First-principles data

orthorhombic Ti3Mn2NiSb3 (Imm2) was studied in DFT-r2SCAN, where its K_0 equals 92 GPa.